Compound	Space group	Functional	Cell volume V [Å³]	Number of atoms in the cell
Ba3Ta6Si4O26	P-62m	r2SCAN	546.8	39